First-principles data

With r2SCAN+rVV10, we obtain for Ca₃Pb₄S₇ (space group No. 12) a conventional cell volume of 697.8 Å³ and a number of formula units Z of 2.

With r2SCAN+U, we obtain for BeO₆V₂ (space group No. 139) a conventional cell volume of 816.8 Å³ and a number of atoms in the cell of 36.

With DFT (r2SCAN), we obtain for NbS₈SnWZr (space group No. 2) a conventional cell volume (12 atoms) of 269.8 Å³ and a volume per atom of 22.48 Å³.

Calculations on Co₄MnTa (space group No. 216) with DFT (r2SCAN) yield a conventional cell volume (24 atoms) of 295.0 Å³.

Calculations on CdHg3S2SeTe (space group Amm2) with Stillinger-Weber (force field) yield a conventional cell volume (16 atoms) of 445.0 Å³.

With DFT (PBEsol), we obtain for fluorite-type titanium dihydride a conventional cell volume of 83.78 Å³, a number of atoms in the cell of 12 and a volume per atom of 6.981 Å³.

Calculations on Cd₃SSe₃Sn₂Te (space group No. 8) with PET-OMat-S (machine-learned potential) yield a conventional cell volume (Z = 2) of 645.4 Å³.

Calculations on Pb2TiSnO6 (space group Amm2) with DFT (PBE) yield a conventional cell volume of 278.0 Å³, a number of formula units Z of 2 and a volume per atom of 13.90 Å³.

With DFT (r2SCAN), we obtain for SbSc₂Se (space group No. 166) a conventional cell volume (hexagonal axes) of 274.1 Å³ and a number of atoms in the cell of 12.

Calculations on H₆InKRb₂ (space group No. 225) with DFT (r2SCAN) yield a conventional cell volume (40 atoms) of 722.8 Å³.

With PET-OMAD-S (machine-learned potential), we obtain for Al₄AsNP₂ (space group No. 25) a conventional cell volume (8 atoms) of 143.0 Å³.

Calculations on zinc-blende BP (space group F-43m) with DFT (PBEsol) yield a conventional cell volume of 92.40 Å³, a number of atoms in the cell of 8 and a volume per atom of 11.55 Å³.

Calculations on Co₃Ga₂Ge₂ (space group No. 166) with r2SCAN+rVV10 yield a conventional cell volume (hexagonal axes) of 264.8 Å³ and a number of formula units Z of 3.

With DFT (r2SCAN), we obtain for Ba3Au8Zn3 (space group C2/m) a conventional cell volume (Z = 2) of 652.4 Å³ and a volume per atom of 23.30 Å³.

Calculations on BPd₂ (space group No. 140) with DFT-LDA yield a conventional cell volume (12 atoms) of 135.6 Å³.

Calculations on Bi₂GaS₆Sb (space group No. 160) with r2SCAN+D3(BJ) yield a conventional cell volume (hexagonal axes, Z = 3) of 711.3 Å³.

With DFT (PBEsol), we obtain for Bi₂FeO₆Ru (space group No. 146) (remark: doubtful) a conventional cell volume (hexagonal axes) of 363.3 Å³, a number of atoms in the cell of 30 and a volume per atom of 12.11 Å³.

With DFT (PBEsol), we obtain for SSeSn₂ (space group No. 166) a conventional cell volume (hexagonal axes) of 298.1 Å³, a number of formula units Z of 3 and a volume per atom of 24.84 Å³.

Calculations on HfNb2N3 (space group P-3m1) with MACE-MPA-0 (machine-learned potential) yield a conventional cell volume of 67.26 Å³ and a number of formula units Z of 1.

With SevenNet-l3i5 (machine-learned potential), we obtain for MoIr2 (space group I41/amd) a conventional cell volume (Z = 8) of 357.4 Å³.

Calculations on WO3 (space group P4/nmm) with optB88-vdW yield a conventional cell volume (Z = 2) of 111.8 Å³.

Calculations on AgCd₃Ir₂ (space group No. 123) with DFT (r2SCAN) yield a conventional cell volume (Z = 1) of 102.8 Å³.

Calculations on Zr5AlSiC3 (space group R3m) with vdW-DF-C09 yield a conventional cell volume (hexagonal axes, Z = 3) of 475.2 Å³.

With SevenNet-0 (machine-learned potential), we obtain for BiO₆ScTi₂ (space group No. 146) (remark: doubtful: it relaxed to a cell whose proportions differ from the given one's by over 8%) a conventional cell volume (hexagonal axes) of 363.1 Å³ and a number of atoms in the cell of 30.

With r2SCAN+rVV10, we obtain for CdLi₂SiTe₄ (space group No. 121) a conventional cell volume (16 atoms) of 480.6 Å³.

Calculations on MnFeCo2 (space group P4/mmm) with DFT (r2SCAN) yield a conventional cell volume of 46.16 Å³ and a number of atoms in the cell of 4.

With DFT (PBEsol), we obtain for Au₅Fe₃ (space group No. 65) a conventional cell volume of 242.9 Å³ and a number of atoms in the cell of 16.

With optB88-vdW, we obtain for 3R-tungsten disulphide a conventional cell volume (hexagonal axes, 9 atoms) of 165.8 Å³.

With DFT (r2SCAN), we obtain for CoGa₄Mn₃Y₂ (space group No. 115) (remark: not the ground state) a conventional cell volume (Z = 1) of 179.3 Å³ and a volume per atom of 17.93 Å³.

With Stillinger-Weber (force field), we obtain for CdS₂SeZn₂ (space group No. 21) (remark: doubtful: it relaxed to a cell whose proportions differ from the given one's by over 8%) a conventional cell volume (Z = 2) of 255.7 Å³.

With EAM (force field), we obtain for Co₃CuZr₈ (space group No. 21) a conventional cell volume (24 atoms) of 435.3 Å³.

With DFT (r2SCAN), we obtain for hexagonal copper monosulfide a conventional cell volume of 201.0 Å³ and a number of formula units Z of 6.